DFT results

Y4Se3 in Cmmm, no. 65
functional: phonons alone in r2SCAN, at 300 K
mean free path of electrons at 300 K in r2SCAN: 3.9 nm